Crystal, Space group, Case, Theory, Remark, Result
hexagonal SrGaSbO, No. 186, p-type conduction, r2SCAN+SOC, -, (PF/τ)_max (300 K) 4.7 ×10¹⁰ W/(m K² s); (PF/τ)_max (600 K) 13 ×10¹⁰ W/(m K² s); (PF/τ)_max (900 K) 26 ×10¹⁰ W/(m K² s)
tetragonal CsPbBr₃, No. 127, conduction-band electrons, r2SCAN+SOC, -, (PF/τ)_max (300 K) 1.8 ×10¹⁰ W/(m K² s); (PF/τ)_max (600 K) 5.5 ×10¹⁰ W/(m K² s); (PF/τ)_max (900 K) 12 ×10¹⁰ W/(m K² s)
monoclinic SrCa₄Se₅, No. 12, conduction-band electrons, r2SCAN+SOC, -, (PF/τ)_max (300 K) 11 ×10¹⁰ W/(m K² s); (PF/τ)_max (600 K) 30 ×10¹⁰ W/(m K² s); (PF/τ)_max (900 K) 52 ×10¹⁰ W/(m K² s)
Al5O6(BO3), Cmc21, electrons, r2SCAN+SOC, -, (PF/τ)_max (300 K) 2.9 ×10¹⁰ W/(m K² s); (PF/τ)_max (600 K) 8.1 ×10¹⁰ W/(m K² s); (PF/τ)_max (900 K) 15 ×10¹⁰ W/(m K² s)
tetragonal Al₂BiAs, No. 122, p-type conduction, r2SCAN+SOC, "The undoped crystal's own electrons and holes change the coefficient by 10 μV/K or more up to 10¹⁸ per cm³ at 900 K, and the second set's often at heavier doping and lower temperature too. Those values hang on the gap, and on giving electrons and holes the same relaxation time. r2SCAN usually makes a gap too narrow. HSE06 gives these bands a gap of 1.08 eV", (PF/τ)_max (300 K) 5.5 ×10¹⁰ W/(m K² s); (PF/τ)_max (600 K) 18 ×10¹⁰ W/(m K² s); (PF/τ)_max (900 K) 33 ×10¹⁰ W/(m K² s)
orthorhombic SrLu₂O₄, No. 63, p-type conduction, r2SCAN+SOC, -, (PF/τ)_max (300 K) 9.5 ×10¹⁰ W/(m K² s); (PF/τ)_max (600 K) 19 ×10¹⁰ W/(m K² s); (PF/τ)_max (900 K) 25 ×10¹⁰ W/(m K² s)
rhombohedral CaSb₂Te₄, No. 166, p-type conduction, r2SCAN+SOC, "The undoped crystal's own electrons and holes change the coefficient by 10 μV/K or more up to 10¹⁸ per cm³ at 600 K and up to 10¹⁹ at 900 K, and the second set's often at heavier doping and lower temperature too. Those values, of which some even have their sign reversed, hang on the gap, and on giving electrons and holes the same relaxation time. r2SCAN usually makes a gap too narrow. HSE06 gives these bands a gap of 0.53 eV", (PF/τ)_max (300 K) 3.6 ×10¹⁰ W/(m K² s)
tetragonal La₂HfN₂Se₂, No. 139, p-type conduction, HSE06+SOC, -, (PF/τ)_max (300 K) 4.5 ×10¹⁰ W/(m K² s); (PF/τ)_max (600 K) 13 ×10¹⁰ W/(m K² s); (PF/τ)_max (900 K) 24 ×10¹⁰ W/(m K² s)
orthorhombic BaCaMgBi₂, No. 36, conduction-band electrons, r2SCAN+SOC, "The undoped crystal's own electrons and holes change the coefficient by 10 μV/K or more up to 10¹⁸ per cm³ at 300 K, up to 10¹⁹ at 600 K and up to 10²⁰ at 900 K, and the second set's often at heavier doping and lower temperature too. Those values hang on the gap, and on giving electrons and holes the same relaxation time. r2SCAN usually makes a gap too narrow. HSE06 gives these bands a gap of 0.11 eV", (PF/τ)_max (300 K) 3.5 ×10¹⁰ W/(m K² s); (PF/τ)_max (600 K) 10 ×10¹⁰ W/(m K² s); (PF/τ)_max (900 K) 21 ×10¹⁰ W/(m K² s)
monoclinic Ag₂HgGeSe₃S, No. 8, conduction-band electrons, r2SCAN+SOC, "The undoped crystal's own electrons and holes change the coefficient by 10 μV/K or more up to 10¹⁸ per cm³ at 600 K and up to 10¹⁹ at 900 K, and the second set's often at heavier doping and lower temperature too. Those values hang on the gap, and on giving electrons and holes the same relaxation time. r2SCAN usually makes a gap too narrow. HSE06 gives these bands a gap of 0.82 eV", (PF/τ)_max (300 K) 1.2 ×10¹⁰ W/(m K² s); (PF/τ)_max (600 K) 4.7 ×10¹⁰ W/(m K² s); (PF/τ)_max (900 K) 14 ×10¹⁰ W/(m K² s)
Ge2O3, R-3, holes, HSE06+SOC, -, (S²σ/τ)_max at T = 600 K subject to abs(S) ≥ 100 μV/K 9.4 ×10¹⁰ W/(m K² s)
ZrMoO5, C2/c, electrons, HSE06+SOC, -, (S²σ/τ)_max at room temperature subject to abs(S) ≥ 100 μV/K 6.1 ×10¹⁰ W/(m K² s)
tetragonal CdZnSi₂P₄, No. 82, conduction-band electrons, HSE06+SOC, -, (PF/τ)_max (300 K) 10 ×10¹⁰ W/(m K² s); (PF/τ)_max (600 K) 30 ×10¹⁰ W/(m K² s); (PF/τ)_max (900 K) 58 ×10¹⁰ W/(m K² s)
orthorhombic Cu₂HgGeTe₂S₂, No. 42, conduction-band electrons, r2SCAN+SOC, "The undoped crystal's own electrons and holes change the coefficient by 10 μV/K or more up to 10¹⁹ per cm³ at 300 K, up to 10¹⁹ at 600 K and up to 10²⁰ at 900 K, and the second set's often at heavier doping and lower temperature too. Those values hang on the overlap, and on giving electrons and holes the same relaxation time. r2SCAN can close a real gap. HSE06 gives these bands a gap of 0.40 eV", (PF/τ)_max (300 K) 1.9 ×10¹⁰ W/(m K² s); (PF/τ)_max (600 K) 6.9 ×10¹⁰ W/(m K² s); (PF/τ)_max (900 K) 14 ×10¹⁰ W/(m K² s)
triclinic Tl₃SbS₄, No. 2, p-type conduction, HSE06+SOC, -, (PF/τ)_max (300 K) 11 ×10¹⁰ W/(m K² s); (PF/τ)_max (600 K) 20 ×10¹⁰ W/(m K² s); (PF/τ)_max (900 K) 26 ×10¹⁰ W/(m K² s)
monoclinic Al₂Se₃, No. 9, p-type conduction, r2SCAN+SOC, -, (PF/τ)_max (300 K) 12 ×10¹⁰ W/(m K² s); (PF/τ)_max (600 K) 23 ×10¹⁰ W/(m K² s); (PF/τ)_max (900 K) 30 ×10¹⁰ W/(m K² s)
monoclinic Al(OH)₂Cl·2H₂O, No. 15, conduction-band electrons, HSE06+SOC, -, (PF/τ)_max (300 K) 2.9 ×10¹⁰ W/(m K² s); (PF/τ)_max (600 K) 8.1 ×10¹⁰ W/(m K² s); (PF/τ)_max (900 K) 15 ×10¹⁰ W/(m K² s)
orthorhombic AgTaO(SeO₃)₂, No. 63, p-type conduction, HSE06+SOC, "The holes are so heavy that they may hop rather than move in bands, which the calculation assumes", (PF/τ)_max (300 K) 9.0 ×10¹⁰ W/(m K² s); (PF/τ)_max (600 K) 7.5 ×10¹⁰ W/(m K² s); (PF/τ)_max (900 K) 5.7 ×10¹⁰ W/(m K² s)
trigonal TbH₃, No. 165, p-type conduction, r2SCAN+SOC, "The undoped crystal's own electrons and holes change the coefficient by 10 μV/K or more up to 10¹⁹ per cm³ at 300 K, up to 10¹⁹ at 600 K and up to 10²⁰ at 900 K, and the second set's often at heavier doping and lower temperature too. Those values hang on the gap, and on giving electrons and holes the same relaxation time. r2SCAN can close a real gap. In the DFT code and without spin-orbit coupling, HSE06 gives these bands a gap of 0.27 eV", (PF/τ)_max (300 K) 2.3 ×10¹⁰ W/(m K² s); (PF/τ)_max (600 K) 6.3 ×10¹⁰ W/(m K² s); (PF/τ)_max (900 K) 11 ×10¹⁰ W/(m K² s)
orthorhombic CaTeO₄, No. 60, conduction-band electrons, r2SCAN+SOC, -, (PF/τ)_max (300 K) 3.0 ×10¹⁰ W/(m K² s); (PF/τ)_max (600 K) 8.3 ×10¹⁰ W/(m K² s); (PF/τ)_max (900 K) 14 ×10¹⁰ W/(m K² s)
coesite (SiO₂), -, p-type conduction, HSE06+SOC, -, (PF/τ)_max (300 K) 10 ×10¹⁰ W/(m K² s); (PF/τ)_max (600 K) 19 ×10¹⁰ W/(m K² s); (PF/τ)_max (900 K) 23 ×10¹⁰ W/(m K² s)
hexagonal ScAlCO, No. 186, p-type conduction, HSE06+SOC, -, (PF/τ)_max (600 K) 35 ×10¹⁰ W/(m K² s); (PF/τ)_max (900 K) 58 ×10¹⁰ W/(m K² s)
tetragonal NbO₂, No. 88, conduction-band electrons, HSE06+SOC, -, (S²σ/τ)_max at room temperature subject to abs(S) ≥ 100 μV/K 13 ×10¹⁰ W/(m K² s)
Pb2Ti3O8, C2/m, electrons, r2SCAN+SOC, -, (S²σ/τ)_max at room temperature subject to abs(S) ≥ 100 μV/K 5.4 ×10¹⁰ W/(m K² s)